chalcopyrite ZnGeP₂ (I-42d) by strained cells' levels (r2SCAN, without spin-orbit coupling) => hole deformation potential Ξh 1.9 eV